| formula | symmetry | theory | magnetic moment per atom [μB per atom] |
|---|---|---|---|
| hexagonal Rh3Y2Ge | P63/mmc, #194 | r2SCAN | 0.00 |